Simulation summary

* alpha-lithia, -2% biaxial strain in the (001) plane: GGA-PBE calculated smallest direct gap 5.131 eV